Calculated properties

| Crystal | Space group | Method | Elastic stiffness C44 [GPa] | Elastic stiffness C55 [GPa] | Elastic stiffness C66 [GPa] |
|---|---|---|---|---|---|
| HfGaGe | Cmcm | r²SCAN | 68.6 | 129 | 83.6 |